crystal & symmetry & functional & result \\
\hline
ZnTa2N4 & Fd-3m & MACE-MPA-0 (machine-learned potential) & volume of the conventional unit cell (Z = 8) 672.8 Å³ \\
Si1 W7 & Fmmm & MACE-MPA-0 (machine-learned potential) & volume of the conventional unit cell 501.2 Å³; number of atoms in the cell 32 \\
Au2 Sn2 Y1 & P4/nmm & PBEsol & volume of the conventional unit cell 229.8 Å³; number of formula units Z 2 \\
H1 Nb1 & R-3m & r2SCAN+D4 & volume of the conventional unit cell (hexagonal axes, Z = 6) 129.0 Å³ \\
Al3 O7 Pd2 & P3 & r2SCAN & volume of the conventional unit cell 351.0 Å³; number of formula units Z 3 \\
Ba1 Ga2 Pd3 & P6/mmm & BEEF-vdW & volume of the conventional unit cell (Z = 1) 121.3 Å³; volume per atom 20.21 Å³ \\
Ag1 Li1 Na6 S4 & C2/m & PET-MAD-S 1.6 (machine-learned potential) & volume of the conventional unit cell 549.5 Å³; number of formula units Z 2; volume per atom 22.90 Å³ \\
Hf3ZrN4 & C2/m & PBE & volume of the conventional unit cell 188.5 Å³; number of formula units Z 2 \\